* Sr₂WO₅ (C2/c, no. 15), electron transport: r2SCAN+SOC Seebeck coefficient (1e+18 cm⁻³ doping, 900 K) -712 μV/K, Seebeck coefficient (1e+19 cm⁻³ doping, 900 K) -514 μV/K, Seebeck coefficient (1e+20 cm⁻³ doping, 900 K) -321 μV/K, Seebeck coefficient (1e+21 cm⁻³ doping, 900 K) -153 μV/K
* Ca2GeS3 (Immm), electrons: r2SCAN+SOC Seebeck coefficient (1e+18 cm⁻³ doping, 900 K) -650 μV/K, Seebeck coefficient (1e+19 cm⁻³ doping, 900 K) -452 μV/K, Seebeck coefficient (1e+20 cm⁻³ doping, 900 K) -258 μV/K, Seebeck coefficient (1e+21 cm⁻³ doping, 900 K) -91 μV/K
* Rb2Bi2(SeO3)3F2 (Cm), holes: r2SCAN+SOC Seebeck coefficient (1e+18 cm⁻³ doping, 900 K) 741 μV/K, Seebeck coefficient (1e+19 cm⁻³ doping, 900 K) 542 μV/K, Seebeck coefficient (1e+20 cm⁻³ doping, 900 K) 343 μV/K, Seebeck coefficient (1e+21 cm⁻³ doping, 900 K) 141 μV/K
* LiYW₂O₈ (P2/c, no. 13), electron transport: HSE06+SOC (remark: The electrons are so heavy that they may hop rather than move in bands, which the calculation assumes) Seebeck coefficient (1e+18 cm⁻³ doping, 900 K) -806 μV/K, Seebeck coefficient (1e+19 cm⁻³ doping, 900 K) -608 μV/K, Seebeck coefficient (1e+20 cm⁻³ doping, 900 K) -409 μV/K, Seebeck coefficient (1e+21 cm⁻³ doping, 900 K) -210 μV/K
* AgInTeSe (I212121), holes: HSE06+SOC Seebeck coefficient (1e+18 cm⁻³ doping, 900 K) 530 μV/K, Seebeck coefficient (1e+19 cm⁻³ doping, 900 K) 442 μV/K, Seebeck coefficient (1e+20 cm⁻³ doping, 900 K) 253 μV/K, Seebeck coefficient (1e+21 cm⁻³ doping, 900 K) 105 μV/K
* CaC₂ (I4/mmm, no. 139), holes: r2SCAN+SOC Seebeck coefficient (1e+18 cm⁻³ doping, 900 K) 776 μV/K, Seebeck coefficient (1e+19 cm⁻³ doping, 900 K) 579 μV/K, Seebeck coefficient (1e+20 cm⁻³ doping, 900 K) 381 μV/K, Seebeck coefficient (1e+21 cm⁻³ doping, 900 K) 190 μV/K
* SrB₆ (Pm3̄m, no. 221), electron transport: r2SCAN+SOC (remark: The undoped crystal's own electrons and holes change the coefficient by 10 μV/K or more up to 10¹⁹ per cm³ at 300 K, up to 10²⁰ at 600 K and up to 10²⁰ at 900 K, and the second set's often at heavier doping and lower temperature too. Those values, of which some even have their sign reversed, hang on the gap, and on giving electrons and holes the same relaxation time. r2SCAN usually makes a gap too narrow. HSE06 gives these bands a gap of 0.41 eV) Seebeck coefficient (1e+18 cm⁻³ doping, 900 K) 4 μV/K, Seebeck coefficient (1e+19 cm⁻³ doping, 900 K) -7 μV/K, Seebeck coefficient (1e+20 cm⁻³ doping, 900 K) -91 μV/K
* Ba₂SiSe₃S (P2₁/m, no. 11), holes: r2SCAN+SOC Seebeck coefficient (1e+18 cm⁻³ doping, 900 K) 694 μV/K, Seebeck coefficient (1e+19 cm⁻³ doping, 900 K) 496 μV/K, Seebeck coefficient (1e+20 cm⁻³ doping, 900 K) 298 μV/K, Seebeck coefficient (1e+21 cm⁻³ doping, 900 K) 109 μV/K
* CuHg2AlSe4 (I-4), holes: HSE06+SOC Seebeck coefficient (1e+18 cm⁻³ doping, 900 K) 509 μV/K, Seebeck coefficient (1e+19 cm⁻³ doping, 900 K) 505 μV/K, Seebeck coefficient (1e+20 cm⁻³ doping, 900 K) 314 μV/K, Seebeck coefficient (1e+21 cm⁻³ doping, 900 K) 150 μV/K
* C₇H₇LaN₂O₈ (P1̄, no. 2), holes: r2SCAN+SOC (remark: The holes are so heavy that they may hop rather than move in bands, which the calculation assumes) Seebeck coefficient (1e+18 cm⁻³ doping, 900 K) 836 μV/K, Seebeck coefficient (1e+19 cm⁻³ doping, 900 K) 638 μV/K, Seebeck coefficient (1e+20 cm⁻³ doping, 900 K) 440 μV/K, Seebeck coefficient (1e+21 cm⁻³ doping, 900 K) 248 μV/K
* LaAgF4 (P4/mmm), holes: HSE06+SOC (remark: The holes are so heavy that they may hop rather than move in bands, which the calculation assumes) Seebeck coefficient (1e+18 cm⁻³ doping, 900 K) 883 μV/K, Seebeck coefficient (1e+19 cm⁻³ doping, 900 K) 684 μV/K, Seebeck coefficient (1e+20 cm⁻³ doping, 900 K) 486 μV/K, Seebeck coefficient (1e+21 cm⁻³ doping, 900 K) 286 μV/K
* GaAlSb₂ (R3m, no. 160), electron transport: HSE06+SOC Seebeck coefficient (1e+18 cm⁻³ doping, 900 K) -461 μV/K, Seebeck coefficient (1e+19 cm⁻³ doping, 900 K) -298 μV/K, Seebeck coefficient (1e+20 cm⁻³ doping, 900 K) -183 μV/K
* CaTa2O6 (Pnma), electrons: HSE06+SOC Seebeck coefficient (1e+18 cm⁻³ doping, 900 K) -744 μV/K, Seebeck coefficient (1e+19 cm⁻³ doping, 900 K) -546 μV/K, Seebeck coefficient (1e+20 cm⁻³ doping, 900 K) -349 μV/K, Seebeck coefficient (1e+21 cm⁻³ doping, 900 K) -166 μV/K
* KLiPO3F·H2O (P21/c), electrons: HSE06+SOC Seebeck coefficient (1e+18 cm⁻³ doping, 900 K) -557 μV/K, Seebeck coefficient (1e+19 cm⁻³ doping, 900 K) -360 μV/K, Seebeck coefficient (1e+20 cm⁻³ doping, 900 K) -173 μV/K
* SrTaSbO₆ (P3̄1c, no. 163), electron transport: HSE06+SOC Seebeck coefficient (1e+18 cm⁻³ doping, 900 K) -668 μV/K, Seebeck coefficient (1e+19 cm⁻³ doping, 900 K) -469 μV/K, Seebeck coefficient (1e+20 cm⁻³ doping, 900 K) -271 μV/K, Seebeck coefficient (1e+21 cm⁻³ doping, 900 K) -82 μV/K
* AgInTe₂ (I4̄2d, no. 122), electron transport: r2SCAN+SOC (remark: The undoped crystal's own electrons and holes change the coefficient by 10 μV/K or more up to 10¹⁸ per cm³ at 900 K, and the second set's often at heavier doping and lower temperature too. Those values hang on the gap, and on giving electrons and holes the same relaxation time. r2SCAN usually makes a gap too narrow. HSE06 gives these bands a gap of 0.79 eV) Seebeck coefficient (1e+18 cm⁻³ doping, 900 K) -213 μV/K, Seebeck coefficient (1e+19 cm⁻³ doping, 900 K) -149 μV/K, Seebeck coefficient (1e+20 cm⁻³ doping, 900 K) -88 μV/K
* Ag₂BeSnS₄ (I4̄2m, no. 121), electron transport: r2SCAN+SOC (remark: The undoped crystal's own electrons and holes change the coefficient by 10 μV/K or more up to 10¹⁸ per cm³ at 900 K, and the second set's often at heavier doping and lower temperature too. Those values hang on the gap, and on giving electrons and holes the same relaxation time. r2SCAN usually makes a gap too narrow. HSE06 gives these bands a gap of 1.45 eV) Seebeck coefficient (1e+18 cm⁻³ doping, 900 K) -389 μV/K, Seebeck coefficient (1e+19 cm⁻³ doping, 900 K) -286 μV/K, Seebeck coefficient (1e+20 cm⁻³ doping, 900 K) -150 μV/K
* Bi₃SbTe₆ (R3̄m, no. 166), holes: HSE06+SOC Seebeck coefficient (1e+18 cm⁻³ doping, 900 K) 11 μV/K, Seebeck coefficient (1e+19 cm⁻³ doping, 900 K) 39 μV/K, Seebeck coefficient (1e+20 cm⁻³ doping, 900 K) 168 μV/K, Seebeck coefficient (1e+21 cm⁻³ doping, 900 K) 83 μV/K
* AlVO4 (I-4), holes: HSE06+SOC Seebeck coefficient (1e+18 cm⁻³ doping, 900 K) 859 μV/K, Seebeck coefficient (1e+19 cm⁻³ doping, 900 K) 660 μV/K, Seebeck coefficient (1e+20 cm⁻³ doping, 900 K) 462 μV/K, Seebeck coefficient (1e+21 cm⁻³ doping, 900 K) 263 μV/K
* Sr₃B₂N₄ (Pm3̄m, no. 221), electron transport: r2SCAN+SOC Seebeck coefficient (1e+18 cm⁻³ doping, 900 K) -518 μV/K, Seebeck coefficient (1e+19 cm⁻³ doping, 900 K) -322 μV/K, Seebeck coefficient (1e+20 cm⁻³ doping, 900 K) -144 μV/K
* AlF3 (P4/mbm), holes: r2SCAN+SOC Seebeck coefficient (1e+18 cm⁻³ doping, 900 K) 854 μV/K, Seebeck coefficient (1e+19 cm⁻³ doping, 900 K) 655 μV/K, Seebeck coefficient (1e+20 cm⁻³ doping, 900 K) 457 μV/K, Seebeck coefficient (1e+21 cm⁻³ doping, 900 K) 259 μV/K
* LuBiO2 (R-3m), holes: HSE06+SOC Seebeck coefficient (1e+18 cm⁻³ doping, 900 K) -2 μV/K, Seebeck coefficient (1e+19 cm⁻³ doping, 900 K) -2 μV/K, Seebeck coefficient (1e+20 cm⁻³ doping, 900 K) -2 μV/K, Seebeck coefficient (1e+21 cm⁻³ doping, 900 K) -3 μV/K
* NaPO₃NH₃ (P6₃, no. 173), electron transport: HSE06+SOC Seebeck coefficient (1e+18 cm⁻³ doping, 900 K) -548 μV/K, Seebeck coefficient (1e+19 cm⁻³ doping, 900 K) -352 μV/K, Seebeck coefficient (1e+20 cm⁻³ doping, 900 K) -167 μV/K
* zinc-blende BeS (F-43m), electrons: r2SCAN+SOC Seebeck coefficient (1e+20 cm⁻³ doping, 900 K) -226 μV/K, Seebeck coefficient (1e+21 cm⁻³ doping, 900 K) -78 μV/K
* Ca(N₃)₂ (Fddd, no. 70), holes: r2SCAN+SOC Seebeck coefficient (1e+18 cm⁻³ doping, 900 K) 880 μV/K, Seebeck coefficient (1e+19 cm⁻³ doping, 900 K) 682 μV/K, Seebeck coefficient (1e+20 cm⁻³ doping, 900 K) 483 μV/K, Seebeck coefficient (1e+21 cm⁻³ doping, 900 K) 284 μV/K
* BiIn3S6 (P21/m), electrons: HSE06+SOC Seebeck coefficient (1e+18 cm⁻³ doping, 900 K) -647 μV/K, Seebeck coefficient (1e+19 cm⁻³ doping, 900 K) -448 μV/K, Seebeck coefficient (1e+20 cm⁻³ doping, 900 K) -250 μV/K, Seebeck coefficient (1e+21 cm⁻³ doping, 900 K) -69 μV/K
* SeS (C2, no. 5), holes: r2SCAN+SOC Seebeck coefficient (1e+18 cm⁻³ doping, 900 K) 759 μV/K, Seebeck coefficient (1e+19 cm⁻³ doping, 900 K) 561 μV/K, Seebeck coefficient (1e+20 cm⁻³ doping, 900 K) 365 μV/K, Seebeck coefficient (1e+21 cm⁻³ doping, 900 K) 184 μV/K
* Cu₂ZrTeSeS (C2/m, no. 12), electron transport: r2SCAN+SOC (remark: The undoped crystal's own electrons and holes change the coefficient by 10 μV/K or more up to 10¹⁸ per cm³ at 300 K, up to 10¹⁹ at 600 K and up to 10²⁰ at 900 K, and the second set's often at heavier doping and lower temperature too. Those values, of which some even have their sign reversed, hang on the gap, and on giving electrons and holes the same relaxation time. r2SCAN usually makes a gap too narrow. HSE06 gives these bands a gap of 0.70 eV) Seebeck coefficient (1e+18 cm⁻³ doping, 900 K) 116 μV/K, Seebeck coefficient (1e+19 cm⁻³ doping, 900 K) 49 μV/K, Seebeck coefficient (1e+20 cm⁻³ doping, 900 K) -207 μV/K, Seebeck coefficient (1e+21 cm⁻³ doping, 900 K) -79 μV/K
* vacancy-ordered double perovskite Cs₂TeI₆, electron transport: HSE06+SOC Seebeck coefficient (1e+18 cm⁻³ doping, 900 K) -598 μV/K, Seebeck coefficient (1e+19 cm⁻³ doping, 900 K) -400 μV/K, Seebeck coefficient (1e+20 cm⁻³ doping, 900 K) -210 μV/K, Seebeck coefficient (1e+21 cm⁻³ doping, 900 K) -51 μV/K
* HgBeTe₂ (I4̄2d, no. 122), electron transport: HSE06+SOC Seebeck coefficient (1e+18 cm⁻³ doping, 900 K) -664 μV/K, Seebeck coefficient (1e+19 cm⁻³ doping, 900 K) -466 μV/K, Seebeck coefficient (1e+20 cm⁻³ doping, 900 K) -274 μV/K, Seebeck coefficient (1e+21 cm⁻³ doping, 900 K) -109 μV/K
* BaBi₆O₄(PO₄)₄ (P1̄, no. 2), holes: r2SCAN+SOC Seebeck coefficient (1e+18 cm⁻³ doping, 900 K) 814 μV/K, Seebeck coefficient (1e+19 cm⁻³ doping, 900 K) 616 μV/K, Seebeck coefficient (1e+20 cm⁻³ doping, 900 K) 418 μV/K, Seebeck coefficient (1e+21 cm⁻³ doping, 900 K) 221 μV/K
* Si₂(CN₂)N₂ (Aea2, no. 41), holes: r2SCAN+SOC Seebeck coefficient (1e+18 cm⁻³ doping, 900 K) 857 μV/K, Seebeck coefficient (1e+19 cm⁻³ doping, 900 K) 658 μV/K, Seebeck coefficient (1e+20 cm⁻³ doping, 900 K) 460 μV/K, Seebeck coefficient (1e+21 cm⁻³ doping, 900 K) 264 μV/K